Calculated properties

## Pb₃Zr₂TiO₉ (Cm)
r2SCAN meta-GGA results
remark: without LO-TO splitting
highest zone-center phonon frequency: 770 cm-1

## Ba2SrCaTe4 (P2/m)
PET-OMat-S (machine-learned potential) results
remark: without LO-TO splitting
highest zone-center phonon frequency: 158 cm-1